DFT results

Q: What does r²SCAN+rVV10 give for SiH3Te (P-1, #2)?
A: The hole mass (along b) is 0.032 m_e, the hole mass (at 20° from [10−1]) is 12 m_e and the hole mass (at 5° from [101]) is 27 m_e.

Q: What does DFT-r2SCAN give for Sr3CaNb2O9 (P21/c)?
A: The hole mass (at 3° from the normal to the ab plane) is 8.0 m_e, the hole mass (along b) is 11 m_e and the hole mass (at 3° from a) is 38 m_e.

Task: estimate the r²SCAN+rVV10 result for Cs2OsBrCl5 (I4mm, #107).
Answer: hole mass (in the ab plane) 4.2 m_e and hole mass (along c) 4.7 m_e

Q: What does DFT-r2SCAN give for Cu6TaVS8 (P-4m2, #115)?
A: The hole mass (in the ab plane) is 0.97 m_e and the hole mass (along c) is 0.88 m_e.

Q: What does r²SCAN+rVV10 give for CsRbSe5 (Cm, #8)?
A: The hole mass (along b) is 0.39 m_e, the hole mass (at 9° from c) is 0.54 m_e and the hole mass (at 9° from the normal to the bc plane) is 1.7 m_e.

Q: What does r²SCAN+rVV10 give for C12H12N2O2S (P-1, #2)?
A: The hole mass (at 2° from c) is 3.7 m_e, the hole mass (at 10° from a) is 6.6 m_e and the hole mass (at 10° from the normal to the ac plane) is 26 m_e.

Task: estimate the DFT-r2SCAN result for gadolinium dioxycarbonate (Gd2O2(CO3)) (Cmcm, #63).
Answer: hole mass (along c) 1.2 m_e, hole mass (along b) 2.2 m_e and hole mass (along a) 4.0 m_e

Task: estimate the DFT-r2SCAN result for YCuSnSeS2 (Cmcm).
Answer: hole mass (along a) 0.91 m_e, hole mass (along b) 0.96 m_e and hole mass (along c) 4.2 m_e

Task: estimate the DFT-r2SCAN result for K4MgF6 (R-3c, #167).
Answer: hole mass (in the ab plane) 37 m_e

Q: What does r²SCAN+U+rVV10 give for C7H9CoNO7 (P-1, #2)?
A: The hole mass (at 8° from [1−10]) is 1.5 m_e and the hole mass (at 15° from [110]) is 2.8 m_e.

Task: estimate the r²SCAN+rVV10 result for Li2NpSnCl8 (P-1, #2).
Answer: hole mass (at 4° from c) 0.62 m_e, hole mass (at 16° from [1−10]) 2.6 m_e and hole mass (at 12° from [110]) 9.3 m_e

Q: What does DFT-r2SCAN give for LaEuZr2O7 (Imma, #74)?
A: The hole mass (along a) is 2.1 m_e, the hole mass (along b) is 14 m_e and the hole mass (along c) is 16 m_e.

Q: What does r²SCAN+rVV10 give for KLiCeSe3 (P21/m, #11)?
A: The hole mass (at 14° from the normal to the bc plane) is 3.6 m_e, the hole mass (along b) is 4.0 m_e and the hole mass (at 14° from c) is 4.9 m_e.

Task: estimate the r²SCAN+rVV10 result for NaTlPb2Br6 (R3).
Answer: hole mass (in the ab plane) 0.57 m_e and hole mass (along c) 0.87 m_e

Task: estimate the DFT-r2SCAN result for Cs2NaTiOF5 (I4mm, #107).
Answer: hole mass (in the ab plane) 2.7 m_e

Q: What does r²SCAN+rVV10 give for NaBr·2H2O (P21/c)?
A: The hole mass (at 12° from [101]) is 11 m_e, the hole mass (along b) is 15 m_e and the hole mass (at 12° from [10−1]) is 42 m_e.